## Cu2 Ge1 Hg1 S1 Te3 [Cm]
r²SCAN+rVV10 results
cell volume V (Z = 2): 413.6 Å³